| Crystal | Space group | System | experiment | Method | Remark | Result |
|---|---|---|---|---|---|---|
| HfF4 | P42/m | - | - | r2SCAN+SOC | - | spin splitting of the valence band 0.00 meV; valence-band spin-splitting strength αv 0.00 eV Å; conduction-band spin splitting 0.00 meV; k-linear conduction-band spin-splitting coefficient 0.00 eV Å |
| NdOCl | P4/nmm | at 300 K | - | DFT (r2SCAN) | - | phonon frequency at which cumulative κ_lat reaches 50% of the total 84 cm^-1; phonon frequency at which cumulative κ_lat reaches 90% of the total 401 cm^-1 |
| BaMg2Ge2 | I4/mmm | - | - | DFT (r2SCAN) | - | phonon cutoff energy 34 meV |
| K2U7O22 | Pbam | - | - | DFT (r2SCAN) | - | calculated direct band gap 1.72 eV; calculated band gap in the presence of spin-orbit coupling 1.36 eV |
| RbPaBr5 | C2/c | - | - | r2SCAN+rVV10 | - | avg. Bader vol. (Rb) 30.2 Å^3; avg. Bader vol. (Pa) 21.0 Å^3; avg. Bader vol. (Br) 40.6 Å^3 |
| BaMg2Ga4Al | R-3m | - | - | DFT (r2SCAN) | - | electronic DOS at the Fermi energy 0.38 per eV per atom |
| Ag6ZnSb | P4/mmm | - | - | DFT (r2SCAN) | - | V/N 18 Å^3/atom |
| Sr2CuAl | R3m | - | - | DFT-PBEsol | - | frequency of the lowest Γ-point optical mode (negative values denote imaginary frequencies) 71.07 cm^-1 |
| CrPa(PO4)2 | C2/m | - | - | hybrid DFT (HSE06) | - | size of the largest magnetic moment inside any chromium atomic sphere 3.19 μ_B; size of the largest magnetic moment inside any protactinium atomic sphere 0.81 μ_B |
| InCrF3 | P-1 | - | - | r2SCAN+U+rVV10 | - | C24 17.8 GPa; C25 -3.5 GPa; C26 2.9 GPa; C34 10.2 GPa; C35 6.3 GPa; C36 1.6 GPa |
| zinc-blende BP | F-43m | on the r2SCAN structure | refractive index = 3.34 (at 458 nm, 298 K, Brewster angle) | r2SCAN with independent particles and HSE06's gap, at long wavelengths | - | n 2.83; birefringence magnitude 0.000 |
| RbMnSe2 | I-4m2 | - | - | r2SCAN+rVV10 | - | electric field gradient Vzz at Rb -2.53 ×10²¹ V/m²; asymmetry parameter of the electric field gradient at Rb 0.00; Rb quadrupolar coupling magnitude 8.17 MHz; highest zero-field quadrupole resonance frequency of the Rb nuclei 4.08 MHz; electric field gradient Vzz at Mn 0.72 ×10²¹ V/m²; asymmetry parameter of the electric field gradient at Mn 0.00 |
| PtS2 | Fd-3m | at 600 K | - | DFT (r2SCAN) | - | median MFP of heat-carrying phonons 150 nm; median group velocity of heat-carrying phonons 2.3 km s⁻¹; median heat-carrier lifetime 66 ps |
| Ti2PdPtAl2 | P-6m2 | - | - | DFT (r2SCAN) | metallic, and in good metals electrons carry most of the heat | B/G 2.77; speed of longitudinal sound waves 5.36 km s⁻¹; transverse sound velocity 2.64 km s⁻¹; mean sound speed 2.97 km s⁻¹; Debye characteristic temperature 356 K; minimum phonon thermal conductivity 0.96 W m⁻¹ K⁻¹ |
| LaYGeSe | R3m | - | - | r2SCAN+rVV10 | - | C11 115 GPa; C12 38.6 GPa; C13 46.6 GPa; C33 108 GPa; C44 55.5 GPa; C14 17.3 GPa |
| Mg5Cd2In5 | C2/m | - | - | DFT (r2SCAN) | - | D_calc 5.57 g/cm^3; energy above the convex hull of competing phases 30 meV atom⁻¹; E_coh per atom 1.97 eV per atom; total density of states (TDOS) at EF 0.37 per eV per atom |
| Sc2VTe4 | Cm | - | - | r2SCAN+rVV10 | - | C11 94.2 GPa; C12 26.3 GPa; C13 29.5 GPa; C22 89.9 GPa; C23 31.4 GPa; C33 94.1 GPa |
| Cu2HfTe2Se | C2/m | - | - | DFT (r2SCAN) | - | root-mean-square displacement of copper atoms along a at 298 K 0.118 Å; rms vibrational amplitude of Cu in the b direction at 298 K 0.118 Å; r.m.s. amplitude of thermal vibration of Cu along the c-axis at T = 298 K 0.111 Å; root-mean-square displacement of hafnium atoms along a at 298 K 0.085 Å; rms vibrational amplitude of Hf in the b direction at 298 K 0.090 Å; r.m.s. amplitude of thermal vibration of Hf along the c-axis at T = 298 K 0.087 Å |
| AgGaSiSe4 | I-4 | Ga_{Ag} center | - | r2SCAN+rVV10 with HSE06 band edges | further charges may be stable | 300 K emission peak width (FWHM) for capture of a CBM electron by the +2 charge state 0.37 eV |
| LaIn2Ge | P4/mmm | - | - | DFT (r2SCAN) | - | C_abs/V of a small sphere in water (400–700 nm) 16 μm²/μm³; C_abs/V of a small sphere in water (700–1350 nm) 3.5 μm²/μm³ |
| Fe6AlGe | P4/mmm | - | - | DFT (r2SCAN) | - | average on-site force constant of Fe 157 N/m; average on-site force constant of Al 162 N/m; average on-site force constant of Ge 156 N/m |
| Sr2P2Se6 | P21/c | - | - | hybrid DFT (HSE06) | - | optical dielectric constant 5.57; n 2.36; birefringence magnitude 0.053; sub-bandgap reflectance 0.164; high-frequency polarizability α∞ 38.4 Å³ per formula unit |
| SrCaAu2 | Fm-3m | - | - | PET-MAD-S 1.6 (machine-learned potential) | - | formation energy per atom -0.8 eV per atom |
| BaSr3Ni4Si4 | I4mm | at 2 GPa | - | HSEsol+SOC | - | V/N 22 Å^3/atom |